Computed values

| Crystal | Space group | System | Functional | Remark | Result |
|---|---|---|---|---|---|
| VRuIr₂ | Ama2 | recoil-free γ-ray resonance absorption by ruthenium-99 | DFT (r2SCAN) | - | isomeric shift of ruthenium referred to Ru metal -0.03 mm/s; quadrupole coupling eQV_zz at the Ru site -0.19 mm/s; main component Vzz of the EFG tensor at Ru -2.50 ×10²¹ V/m²; (Vxx − Vyy)/Vzz at the Ru site 0.42 |
| (102) Ta₄NiGa surface | P4/mcc | no spin | DFT (r2SCAN) | - | surface energy γ 2.94 J m⁻² |
| Sc4PdAg3 | P4/mmm | neutral Ag vacancy, site 2h at 0.5 0.5 0.25, Ag-rich | DFT (r2SCAN) | - | defect formation energy without geometry optimisation 1.47 eV; Δμ_tot 0.0 μ_B |
| alpha-hexacelsian (BaAl₂Si₂O₈) | - | - | DFT (r2SCAN) | - | bulk-to-shear modulus ratio 2.34; longitudinal wave velocity 6.52 km s⁻¹; transverse elastic wave velocity vt 3.40 km s⁻¹; average acoustic velocity 3.81 km s⁻¹; Debye temperature 463 K; minimum lattice thermal conductivity 1.2 W/(m K) |
| KAgAmTe₃ | Cmcm | - | r2SCAN+rVV10 | - | nearest-neighbour Ag–Te distance 2.76 Å; nearest-neighbour Am–Te distance 3.09 Å; nearest-neighbour K–Te distance 3.52 Å |
| Ca₂AlSbO₆ | P2₁/c | - | DFT (r2SCAN) | - | E_f -2.80 eV per atom |
| ordered GeTe₀.₂₅Se₀.₇₅ | R3m | at 300 K | r2SCAN+rVV10 | - | upper cut-off frequency enclosing 50% of the integrated spectral thermal conductivity κ(ω) 50 cm⁻¹; upper cut-off frequency enclosing 90% of the integrated spectral thermal conductivity κ(ω) 123 cm⁻¹ |
| Sr₂GaNbO₆ | Fm-3m | - | r2SCAN + spin-orbit coupling | - | conduction-band spin-splitting coefficient α 0.00 eV Å |
| MgIn₂Te₄ | P-42m | - | r2SCAN+rVV10 | - | elastic constant C11 44.0 GPa; elastic constant C12 28.7 GPa; elastic constant C13 22.4 GPa; elastic constant C33 37.8 GPa; elastic constant C44 19.8 GPa; elastic constant C66 24.6 GPa |
| SrPdO₃ | P6₃mc | - | DFT (r2SCAN) | - | in-plane (ab) hole effective mass 4.0 mₑ; hole effective mass along c 1.7 mₑ |
| CsBiSnBr₆ | P312 | - | r2SCAN+rVV10 shifted to the HSE06 gap | - | refractive index n (λ → ∞) 2.01; high-frequency dielectric constant 4.05; optical constant n at 589 nm 2.11; long-wavelength Δn 0.007; optical birefringence at 589 nm 0.013; Abbe coefficient 13 |
| Ba₂LaRuO₆ | R-3 | +1.5% biaxial strain in the (0001) plane | SevenNet-0 (machine-learned potential) | not the ground state | total energy per atom referenced to zero strain 3.608 meV/atom; average in-plane normal stress (+ tensile, − compressive) 2.423 GPa |
| (0001) FeCo₄ surface | P-3m1 | 20.2 Å film | DFT (r2SCAN) | - | electron work function 4.95 eV |
| Cs₂CoPd₂S₄ | Fmmm | - | r2SCAN+rVV10 | - | hole effective mass along the b axis 44 mₑ |
| (110) Y₂Co₂In surface | Cmmm | terminated by Y over Co | DFT (r2SCAN) | - | direction-averaged surface stress (tensile positive) 1.0 N/m |
| beta-TeO₃ | - | Hᵢ defect, in equilibrium with the phases into which the crystal would decompose | r2SCAN with HSE06 band edges | - | defect formation enthalpy with the Fermi energy at midgap -0.38 eV |